Calculated properties

1. strontium lanthanum telluride (Sr2LaTe3) (space group I4/mmm): r2SCAN volume 36 Å³ per atom